DFT results

tetragonal AuRhZr (I4mm) was studied in r²SCAN (remark: elastically unstable), where its theoretical density equals 12.3 g/cc.
monoclinic SnAlInF6 (Cm) was studied in r2SCAN+rVV10, where its effective mass of electrons in the layer plane equals 1.6 m0, its me* (DOS) equals 1.3 m0, its Nc at 300 K equals 3.6e+19 cm⁻³, its energy separation to the next conduction band equals 0.43 eV, its hole effective mass mp* equals 4.5 m0 and its hole mass mh along the layers equals 3.4 m0.
Within r2SCAN+rVV10, rhombohedral LaRbSe2 (R-3m) (temperature: 300 K) is found to have a κL along a in a single 100 nm grain of 3.0 W m-1 K-1, a phonon thermal conductivity in the b direction inside one 100 nm grain of 3.0 W m-1 K-1 and a phonon thermal conductivity in the c direction inside one 100 nm grain of 1.4 W m-1 K-1.
Within r²SCAN, SrGeO3 (P212121) is found to have a specific heat cv at 298 K of 0.461 J/g·K.
cubic TlKFr2Cl6 (Fm-3m) was studied in r2SCAN+rVV10, where its ΔE_hull equals 2 meV/atom, its theoretical density equals 4.48 g/cc and its heat of formation with spin-orbit effects included equals -1.813 eV/atom.
a (11-20)-oriented rhombohedral HfScN2 surface (R-3m) (6.3 Å thick film) was studied in HSE12s (remark: doubtful), where its N(E) within ~0.2 eV of EF equals 0.567 states/eV per atom.
Within GGA-PBEsol, Cd substituting for Ga in InGaS2 (I4/mcm) (1 in 8) is found to have a substitutional energy of 1.0 eV.
orthorhombic IrNi3Ge2 (Pmc21) was studied in r²SCAN, where its shear modulus G equals 58.8 GPa, its elastic modulus equals 161 GPa, its Poisson's ratio σ equals 0.37, its theoretical density equals 11.5 g/cc, its bulk modulus B equals 208 GPa and its elastic anisotropy index Aᵁ equals 0.37.
The (10-11) surface of O3-NaCrO2 (R-3m) (ending in half a plane of Na over O) was studied in r2SCAN+U, where its energy of occupied surface states above the valence band maximum equals 0.37 eV, its bulk CBM minus lowest unoccupied surface-state energy equals 0.76 eV and its tensile surface stress τ averaged over in-plane directions equals 0.7 N/m.
Within r²SCAN, a (10-11)-oriented hexagonal Y10Ge3Sb3 surface (P-62m) (top layer 2 Y, then Ge) is found to have a vacuum work function of 2.9 eV.
The (001) surface of MgSnSb2 (I-42d) (ending in half a plane of Sb over MgSn) was studied in r2SCAN+rVV10, where its bulk CBM minus lowest unoccupied surface-state energy equals 0.23 eV and its tensile surface stress τ averaged over in-plane directions equals 0.7 N/m.
orthorhombic MoBa3N4 (Pbca) was studied in r²SCAN, where its bulk modulus divided by modulus of rigidity equals 2.31, its longitudinal elastic wave velocity (vl) equals 3.79 km/s, its transverse speed of sound equals 1.99 km/s, its mean acoustic wave velocity equals 2.22 km/s, its θD equals 238 K and its κ_min equals 0.56 W m-1 K-1.